{"compound": "orthorhombic Sc2Se3", "space_group": "No. 62", "method": "r2SCAN", "volume per atom [Å3/atom]": 21.3}
{"compound": "rhombohedral Zn3Al2", "space_group": "No. 166", "method": "r2SCAN", "principal EFG component Vzz at the Al site [×10²¹ V/m²]": 0.65, "asymmetry parameter of the electric field gradient at Al": 0.00, "Al quadrupolar coupling magnitude [MHz]": 2.29, "Al NQR frequency ν_NQR (highest line) [MHz]": 0.687}
{"compound": "monoclinic La4ZnAl", "space_group": "No. 12", "method": "r2SCAN", "net magnetization [T]": 0.14, "DOS spin polarization at EF [%]": 30}
{"compound": "monoclinic Na2NiPtO4", "space_group": "No. 10", "method": "r2SCAN+U", "energy above hull (E_hull) [meV per atom]": 0.0, "mass density [g/cm³]": 7.02, "DFT+SOC formation energy [eV atom⁻¹]": -1.382}
{"compound": "amorphous 66.7SiO2-25.8GeO2-7.5B2O3 (mol%)", "method": "r2SCAN+rVV10", "remark": "a learned potential made the glass", "average Born effective charge of B [e]": 2.24, "average Born effective charge of Ge [e]": 3.21, "average Born effective charge of O [e]": -1.60, "average Born effective charge of Si [e]": 3.25}
{"compound": "monoclinic K2Li2PuO4", "space_group": "No. 12", "method": "r2SCAN+U", "energy above hull (E_hull) [meV per atom]": 18, "mass density [g/cm³]": 5.20}
{"compound": "orthorhombic TiRh6Zn5", "space_group": "No. 65", "method": "r2SCAN", "unscreened Drude ħω_p [eV]": 4.81, "minimum unscreened plasma energy over polarizations [eV]": 4.36, "lowest plasmon excitation energy [eV]": 18.87, "solar absorptance αs (opaque) [%]": 41, "T_vis of a 10 nm film [%]": 22, "hyperbolic window width [eV]": 0.00}
{"compound": "monoclinic SnP2S7", "space_group": "No. 13", "method": "r2SCAN+rVV10", "mass density [g/cm³]": 2.70, "energy above the convex hull of competing phases [meV per atom]": 62, "cohesive energy per atom [eV atom⁻¹]": 3.48}
{"compound": "orthorhombic AgInSb", "space_group": "No. 46", "method": "PET-OMAD-S (machine-learned potential)", "lowest optical phonon frequency at Γ (imaginary shown as negative) [cm^-1]": 31.99}
{"compound": "tetragonal Ni12AgSn3", "space_group": "No. 123", "system": "Co substitutional on Ni (site 1 of 5), 8.33% Co", "method": "PBEsol", "D(E) averaged from about 0.4 eV below to about 0.4 eV above EF [states/eV per atom]": 1.059, "spin polarisation of the electronic states near the Fermi level [%]": -27.89, "cell spin magnetic moment [μB]": 3.348, "largest atomic spin magnetic moment [μB]": 1.811}
{"compound": "monoclinic AsS2", "space_group": "No. 4", "method": "r2SCAN+rVV10 shifted to the HSE06 gap", "calculated excess of the optical onset over the energy gap [eV]": 0.07, "absorption threshold for vertical transitions at α = 10 μm⁻¹ [eV]": 2.93, "direct absorption coefficient at 589 nm [per μm]": 0.77, "photovoltaic efficiency limit of a 0.5 μm film from direct optical transitions [%]": 17.8}
{"compound": "monoclinic Co2P5O15", "space_group": "No. 13", "method": "r2SCAN+U", "PDOS(EF) of cobalt 3d orbitals per eV per atom of Co": 1.73, "PDOS(EF) of phosphorus 3p orbitals per eV per atom of P": 0.009, "PDOS(EF) of oxygen 2p orbitals per eV per atom of O": 0.087}